Crystal  Space group  Functional  ΔE_hull [meV/atom]  Cohesion energy [eV/atom]  Total density of states (TDOS) at EF [per eV per atom]  Band-structure Sommerfeld coefficient γ_band [mJ/(mol K²)]  Volumetric mass density [g/cc]  Energy of formation including the spin-orbit interaction [eV/atom]
Y3PdPt  P-1, triclinic  r2SCAN  96  5.30  0.85  10.05  7.35  -0.864